Calculated properties

| crystal | space group | case | theory | remark | result |
|---|---|---|---|---|---|
| Ba3Sr2Pt | Immm | - | r²SCAN | - | per-atom electron population of the occupied Ba(5p) states 6.0; band center ε_5p − EF of occupied Ba states -14.32 eV; per-atom electron population of the occupied Pt(5d) states 9.5; band center ε_5d − EF of occupied Pt states -3.04 eV |
| CsVSe2 | C2/c | spins ferromagnetic | HSE06 | doubtful: a missing or small moment may come from starting with too little spin, or none | net magnetization 0.00 μB per atom |
| PbPtO4 | I41md, No. 109 | - | r2SCAN+rVV10 | - | formation energy -0.82 eV per atom |
| Co3Ni2Pt2 | C2/m, No. 12 | - | r²SCAN | metallic, and in good metals electrons carry most of the heat | bulk-to-shear modulus ratio 2.43; speed of longitudinal sound waves 5.06 km s⁻¹; transverse sound velocity 2.61 km s⁻¹; Debye sound velocity vD 2.92 km s⁻¹; θD 378 K; minimum lattice thermal conductivity 1.1 W/m-K |
| CaUO2(SeO3)2 | P-1, No. 2 | - | r2SCAN shifted to the HSE06 gap | - | direct absorption onset at α = 1 μm⁻¹ 3.83 eV; calculated absorption edge offset above Eg 0.13 eV; direct absorption onset at α = 10 μm⁻¹ 4.45 eV; coefficient of direct absorption for 589 nm light 0.00 per μm; maximum theoretical PV efficiency for a 0.5-micrometer-thick absorber (direct absorption only) 0.3 % |
| (100) PdSiS3 surface | C2/m, No. 12 | top layer S, then S and Pd, from the bulk band edges | HSE06 | - | E_vac − E_CBM 4.40 eV |
| (10-11) MoPd4 surface | R-3m, No. 166 | film 7.1 angstroms in thickness | r2SCAN+D3(BJ)-ATM | - | electron work function 4.78 eV |
| berlinite (AlPO4) | - | negative charge carriers (e⁻) | r2SCAN + SOC | - | S at carrier concentration 1e+18 cm⁻³ and T = 300 K -406 uV/K; S at carrier concentration 1e+19 cm⁻³ and T = 300 K -215 uV/K; S at carrier concentration 1e+20 cm⁻³ and T = 300 K -70 uV/K |
| Kr | P63/mmc, No. 194 | under 3 GPa pressure | r2SCAN+D3(BJ) | - | lowest ω_opt(Γ) (< 0 if imaginary) 46.86 cm⁻¹ |
| Bi3O3(AsO4) | R3m | - | r²SCAN | elastically unstable | D_calc 7.92 g/cm³ |
| ordered Mg0.75Zn0.25Se | P-43m, No. 215 | - | PET-OMat-S (machine-learned potential) | - | lowest ω_opt(Γ) (< 0 if imaginary) 75.40 cm⁻¹; direction-averaged lattice contribution to the thermal conductivity at 300 K 12.65 W/m-K; average lattice thermal conductivity of the isotopically pure crystal at 300 K 13.42 W/m-K |
| Ba2SrMoO6 | C2/m | - | HSE06 | - | high-frequency relative permittivity 4.13; refr. index 2.03; optical anisotropy Δn 0.007; normal-incidence reflectivity from ε∞ 0.116; clamped-ion polarisability 19.2 Å³ per formula unit |
| C4H10N4O2 | P21/c, No. 14 | +5.4% shear, axes [010] and [001] | HSE06+BSE | - | exciton binding energy (lowest direct state) 1.438 eV; optical gap (lowest bright exciton) 4.885 eV; BSE refractive index at 589 nm 1.763 |
| Ga2Al5PAs6 | Cm, No. 8 | neutral Ga antisite on the Al site (site 5 of 5), pure-element reservoirs, 28-atom supercell | OFR2 | doubtful: it includes the strain energy of another functional's geometry | defect formation energy 0.32 eV |
| Ta3TiMo2 | P4/mmm, No. 123 | - | PBEsol | - | electrical resistivity at 300 K 23.5 uOhm cm |
| TiRhIrAl | F-43m, No. 216 | - | r²SCAN | - | R at λ = 450 nm 41 %; R at λ = 550 nm 48 %; R at λ = 633 nm 50 %; R at λ = 650 nm 50 % |